Calculated properties

* Zr2Co3Cu4 in Fmmm: r2SCAN meta-GGA magnetisation 0.35 T, spin polarisation at Fermi level -2 %
* CaAg2AlF8 in P2/m: r2SCAN meta-GGA magnetisation 0.069 T